DFT results

CdFe2F6 (P42/mnm), start: r²SCAN
functional: G₀W₀@r2SCAN
band gap by G0W0 from r2SCAN: 3.20 eV
least direct gap within one spin by G0W0 from r2SCAN: 3.20 eV
splitting of the conduction edge between the spins by G0W0 from r2SCAN: 0.00 eV
splitting of the valence edge between the spins by G0W0 from r2SCAN: 0.00 eV

monoclinic TeSO$_{4}$ (Cc, #9)
functional: DFT (r2SCAN)
remark: signs depend on the cell's orientation
piezoelectric strain coefficient (d31): 30.1 pC/N
piezoelectric strain coefficient (d32): -13.9 pC/N
piezoelectric strain coefficient (d33): -23.8 pC/N
piezoelectric strain coefficient (d35): -124 pC/N